Calculations on monoclinic ZrS3 (No. 11) with GGA-PBE yield a unit cell volume of 186.9 Å³ and a number of atoms in the cell of 8.